Computed values

CaSiF6·2H2O (space group P21/c) was studied in r²SCAN, where its unit-cell volume (Z = 4) equals 536.5 Å³.